DFT-r2SCAN gives Pr3UO6Cl3 (P6_3/m) a vibrational Helmholtz energy A_vib at 50 K of 48 meV atom⁻¹, a vibrational Helmholtz energy A_vib at 100 K of 45 meV atom⁻¹, a vibrational Helmholtz energy A_vib at 200 K of 31 meV atom⁻¹, a vibrational Helmholtz energy A_vib at 298 K of 8 meV atom⁻¹, a vibrational Helmholtz energy A_vib at 600 K of -103 meV atom⁻¹ and a vibrational Helmholtz energy A_vib at 1000 K of -307 meV atom⁻¹. DFT-r2SCAN gives Rb2MgFeH6 (P-3m1) a vibrational Helmholtz energy A_vib at 50 K of 127 meV atom⁻¹, a vibrational Helmholtz energy A_vib at 100 K of 124 meV atom⁻¹, a vibrational Helmholtz energy A_vib at 200 K of 113 meV atom⁻¹, a vibrational Helmholtz energy A_vib at 298 K of 98 meV atom⁻¹, a vibrational Helmholtz energy A_vib at 600 K of 25 meV atom⁻¹ and a vibrational Helmholtz energy A_vib at 1000 K of -118 meV atom⁻¹. DFT-r2SCAN predicts that PrMn2Si2 (I4/mmm) has a vibrational Helmholtz energy A_vib at 50 K of 38 meV atom⁻¹, a vibrational Helmholtz energy A_vib at 100 K of 36 meV atom⁻¹, a vibrational Helmholtz energy A_vib at 200 K of 21 meV atom⁻¹, a vibrational Helmholtz energy A_vib at 298 K of -4 meV atom⁻¹, a vibrational Helmholtz energy A_vib at 600 K of -123 meV atom⁻¹ and a vibrational Helmholtz energy A_vib at 1000 K of -339 meV atom⁻¹. DFT-r2SCAN predicts that ZnSe2O5 (Pbcn) has a vibrational Helmholtz energy A_vib at 50 K of 63 meV atom⁻¹, a vibrational Helmholtz energy A_vib at 100 K of 61 meV atom⁻¹, a vibrational Helmholtz energy A_vib at 200 K of 50 meV atom⁻¹, a vibrational Helmholtz energy A_vib at 298 K of 30 meV atom⁻¹, a vibrational Helmholtz energy A_vib at 600 K of -66 meV atom⁻¹ and a vibrational Helmholtz energy A_vib at 1000 K of -249 meV atom⁻¹. DFT-r2SCAN gives Lu6RuO12 (R-3) a vibrational Helmholtz energy A_vib at 50 K of 58 meV atom⁻¹, a vibrational Helmholtz energy A_vib at 100 K of 56 meV atom⁻¹, a vibrational Helmholtz energy A_vib at 200 K of 45 meV atom⁻¹, a vibrational Helmholtz energy A_vib at 298 K of 26 meV atom⁻¹, a vibrational Helmholtz energy A_vib at 600 K of -70 meV atom⁻¹ and a vibrational Helmholtz energy A_vib at 1000 K of -254 meV atom⁻¹. DFT-r2SCAN predicts that CuInO(PO4) (Pnma) has a vibrational Helmholtz energy A_vib at 50 K of 81 meV atom⁻¹, a vibrational Helmholtz energy A_vib at 100 K of 80 meV atom⁻¹, a vibrational Helmholtz energy A_vib at 200 K of 71 meV atom⁻¹, a vibrational Helmholtz energy A_vib at 298 K of 55 meV atom⁻¹, a vibrational Helmholtz energy A_vib at 600 K of -26 meV atom⁻¹ and a vibrational Helmholtz energy A_vib at 1000 K of -186 meV atom⁻¹. DFT-r2SCAN predicts that BaMg4Ge3 (P4/mmm) has a vibrational Helmholtz energy A_vib at 50 K of 32 meV atom⁻¹, a vibrational Helmholtz energy A_vib at 100 K of 28 meV atom⁻¹, a vibrational Helmholtz energy A_vib at 200 K of 10 meV atom⁻¹, a vibrational Helmholtz energy A_vib at 298 K of -19 meV atom⁻¹, a vibrational Helmholtz energy A_vib at 600 K of -151 meV atom⁻¹ and a vibrational Helmholtz energy A_vib at 1000 K of -385 meV atom⁻¹. DFT-r2SCAN gives Na2SnF6 (P42/mnm) a vibrational Helmholtz energy A_vib at 50 K of 49 meV atom⁻¹, a vibrational Helmholtz energy A_vib at 100 K of 46 meV atom⁻¹, a vibrational Helmholtz energy A_vib at 200 K of 32 meV atom⁻¹, a vibrational Helmholtz energy A_vib at 298 K of 9 meV atom⁻¹, a vibrational Helmholtz energy A_vib at 600 K of -101 meV atom⁻¹ and a vibrational Helmholtz energy A_vib at 1000 K of -304 meV atom⁻¹. DFT-r2SCAN predicts that YScO2S (P4mm) has a vibrational Helmholtz energy A_vib at 50 K of 58 meV atom⁻¹, a vibrational Helmholtz energy A_vib at 100 K of 56 meV atom⁻¹, a vibrational Helmholtz energy A_vib at 200 K of 47 meV atom⁻¹, a vibrational Helmholtz energy A_vib at 298 K of 28 meV atom⁻¹, a vibrational Helmholtz energy A_vib at 600 K of -65 meV atom⁻¹ and a vibrational Helmholtz energy A_vib at 1000 K of -245 meV atom⁻¹. DFT-r2SCAN predicts that In2(HPO3)3 (P6_3/m) has a vibrational Helmholtz energy A_vib at 50 K of 118 meV atom⁻¹, a vibrational Helmholtz energy A_vib at 100 K of 117 meV atom⁻¹, a vibrational Helmholtz energy A_vib at 200 K of 108 meV atom⁻¹, a vibrational Helmholtz energy A_vib at 298 K of 93 meV atom⁻¹, a vibrational Helmholtz energy A_vib at 600 K of 20 meV atom⁻¹ and a vibrational Helmholtz energy A_vib at 1000 K of -125 meV atom⁻¹. r2SCAN+rVV10 predicts that Rb2Nb3Cl9 (C2/m) has a vibrational Helmholtz energy A_vib at 50 K of 33 meV atom⁻¹, a vibrational Helmholtz energy A_vib at 100 K of 28 meV atom⁻¹, a vibrational Helmholtz energy A_vib at 200 K of 8 meV atom⁻¹, a vibrational Helmholtz energy A_vib at 298 K of -22 meV atom⁻¹, a vibrational Helmholtz energy A_vib at 600 K of -157 meV atom⁻¹ and a vibrational Helmholtz energy A_vib at 1000 K of -396 meV atom⁻¹. DFT-r2SCAN predicts that RbIn3Cr2O8(OH)6 (R-3m) has a vibrational Helmholtz energy A_vib at 50 K of 124 meV atom⁻¹, a vibrational Helmholtz energy A_vib at 100 K of 122 meV atom⁻¹, a vibrational Helmholtz energy A_vib at 200 K of 112 meV atom⁻¹, a vibrational Helmholtz energy A_vib at 298 K of 96 meV atom⁻¹, a vibrational Helmholtz energy A_vib at 600 K of 16 meV atom⁻¹ and a vibrational Helmholtz energy A_vib at 1000 K of -140 meV atom⁻¹.